Computed values

## triclinic WCaSrBaO6 (P-1, no. 2), positive charge carriers (holes)
HSE06+SOC results
remark: The holes are so heavy that they may hop rather than move in bands, which the calculation assumes
thermoelectric power (TEP) at 900 K with doping of 1e+18 per cubic centimetre: 893 μV/K
thermoelectric power (TEP) at 900 K with doping of 1e+19 per cubic centimetre: 695 μV/K
thermoelectric power (TEP) at 900 K with doping of 1e+20 per cubic centimetre: 497 μV/K
thermoelectric power (TEP) at 900 K with doping of 1e+21 per cubic centimetre: 299 μV/K

## orthorhombic SrBa2S3 (Immm, no. 71), positive charge carriers (holes)
r2SCAN+SOC results
thermoelectric power (TEP) at 900 K with doping of 1e+18 per cubic centimetre: 810 μV/K
thermoelectric power (TEP) at 900 K with doping of 1e+19 per cubic centimetre: 612 μV/K
thermoelectric power (TEP) at 900 K with doping of 1e+20 per cubic centimetre: 415 μV/K
thermoelectric power (TEP) at 900 K with doping of 1e+21 per cubic centimetre: 228 μV/K

## monoclinic Sb2Te5 (C2/m, no. 12), conduction electrons
r2SCAN+SOC results
remark: The undoped crystal's own electrons and holes change the coefficient by 10 μV/K or more up to 10¹⁹ per cm³ at 600 K and up to 10¹⁹ at 900 K, and the second set's often at heavier doping and lower temperature too. Those values hang on the gap, and on giving electrons and holes the same relaxation time. r2SCAN usually makes a gap too narrow. HSE06 gives these bands a gap of 0.49 eV
thermoelectric power (TEP) at 900 K with doping of 1e+18 per cubic centimetre: -114 μV/K
thermoelectric power (TEP) at 900 K with doping of 1e+19 per cubic centimetre: -210 μV/K
thermoelectric power (TEP) at 900 K with doping of 1e+20 per cubic centimetre: -190 μV/K

## orthorhombic RhTaSi (Pnma, no. 62), conduction electrons
HSE06+SOC results
thermoelectric power (TEP) at 900 K with doping of 1e+18 per cubic centimetre: 2 μV/K
thermoelectric power (TEP) at 900 K with doping of 1e+19 per cubic centimetre: 2 μV/K
thermoelectric power (TEP) at 900 K with doping of 1e+20 per cubic centimetre: 0 μV/K
thermoelectric power (TEP) at 900 K with doping of 1e+21 per cubic centimetre: -16 μV/K

## Bi3InSn2Se8 (C2/m), holes
r2SCAN+SOC results
remark: The undoped crystal's own electrons and holes change the coefficient by 10 μV/K or more up to 10²⁰ per cm³ at 300 K, up to 10²⁰ at 600 K and up to 10²¹ at 900 K, and the second set's often at heavier doping and lower temperature too. Those values, of which some even have their sign reversed, hang on the gap, and on giving electrons and holes the same relaxation time. r2SCAN usually makes a gap too narrow. HSE06 gives these bands a gap of 0.08 eV
thermoelectric power (TEP) at 900 K with doping of 1e+18 per cubic centimetre: -55 μV/K
thermoelectric power (TEP) at 900 K with doping of 1e+21 per cubic centimetre: 124 μV/K

## orthorhombic ordered W0.5Mo0.5Te2 (Cmm2, no. 35), positive charge carriers (holes)
r2SCAN+SOC results
remark: The undoped crystal's own electrons and holes change the coefficient by 10 μV/K or more up to 10¹⁹ per cm³ at 900 K, and the second set's often at heavier doping and lower temperature too. Those values hang on the gap, and on giving electrons and holes the same relaxation time. r2SCAN usually makes a gap too narrow. HSE06 gives these bands a gap of 1.07 eV
thermoelectric power (TEP) at 900 K with doping of 1e+18 per cubic centimetre: 112 μV/K
thermoelectric power (TEP) at 900 K with doping of 1e+19 per cubic centimetre: 452 μV/K
thermoelectric power (TEP) at 900 K with doping of 1e+20 per cubic centimetre: 288 μV/K
thermoelectric power (TEP) at 900 K with doping of 1e+21 per cubic centimetre: 129 μV/K

## tetragonal NbBaO2N (P4mm, no. 99), positive charge carriers (holes)
r2SCAN+SOC results
thermoelectric power (TEP) at 900 K with doping of 1e+18 per cubic centimetre: 853 μV/K
thermoelectric power (TEP) at 900 K with doping of 1e+19 per cubic centimetre: 655 μV/K
thermoelectric power (TEP) at 900 K with doping of 1e+20 per cubic centimetre: 457 μV/K
thermoelectric power (TEP) at 900 K with doping of 1e+21 per cubic centimetre: 260 μV/K

## paralaurionite (PbOHCl), positive charge carriers (holes)
r2SCAN+SOC results
thermoelectric power (TEP) at 900 K with doping of 1e+18 per cubic centimetre: 727 μV/K
thermoelectric power (TEP) at 900 K with doping of 1e+19 per cubic centimetre: 529 μV/K
thermoelectric power (TEP) at 900 K with doping of 1e+20 per cubic centimetre: 331 μV/K
thermoelectric power (TEP) at 900 K with doping of 1e+21 per cubic centimetre: 143 μV/K

## monoclinic In3ScY2Se6 (C2/m, no. 12), conduction electrons
r2SCAN+SOC results
remark: The undoped crystal's own electrons and holes change the coefficient by 10 μV/K or more up to 10¹⁸ per cm³ at 600 K and up to 10¹⁹ at 900 K, and the second set's often at heavier doping and lower temperature too. Those values, of which some even have their sign reversed, hang on the gap, and on giving electrons and holes the same relaxation time. r2SCAN usually makes a gap too narrow. HSE06 gives these bands a gap of 0.95 eV
thermoelectric power (TEP) at 900 K with doping of 1e+18 per cubic centimetre: 170 μV/K
thermoelectric power (TEP) at 900 K with doping of 1e+19 per cubic centimetre: -381 μV/K
thermoelectric power (TEP) at 900 K with doping of 1e+20 per cubic centimetre: -368 μV/K
thermoelectric power (TEP) at 900 K with doping of 1e+21 per cubic centimetre: -177 μV/K

## monoclinic SnCaS2 (P21/m, no. 11), conduction electrons
HSE06+SOC results
thermoelectric power (TEP) at 900 K with doping of 1e+18 per cubic centimetre: -445 μV/K
thermoelectric power (TEP) at 900 K with doping of 1e+19 per cubic centimetre: -290 μV/K
thermoelectric power (TEP) at 900 K with doping of 1e+20 per cubic centimetre: -135 μV/K

## orthorhombic Cd2MgO3 (Cmc21, no. 36), positive charge carriers (holes)
r2SCAN+SOC results
remark: The undoped crystal's own electrons and holes change the coefficient by 10 μV/K or more up to 10¹⁸ per cm³ at 900 K, and the second set's often at heavier doping and lower temperature too. Those values hang on the gap, and on giving electrons and holes the same relaxation time. r2SCAN usually makes a gap too narrow. HSE06 gives these bands a gap of 2.27 eV
thermoelectric power (TEP) at 900 K with doping of 1e+18 per cubic centimetre: 798 μV/K
thermoelectric power (TEP) at 900 K with doping of 1e+19 per cubic centimetre: 661 μV/K
thermoelectric power (TEP) at 900 K with doping of 1e+20 per cubic centimetre: 464 μV/K
thermoelectric power (TEP) at 900 K with doping of 1e+21 per cubic centimetre: 271 μV/K

## rocksalt CdO, conduction electrons
HSE06+SOC results
thermoelectric power (TEP) at 900 K with doping of 1e+18 per cubic centimetre: -346 μV/K
thermoelectric power (TEP) at 900 K with doping of 1e+19 per cubic centimetre: -218 μV/K
thermoelectric power (TEP) at 900 K with doping of 1e+20 per cubic centimetre: -75 μV/K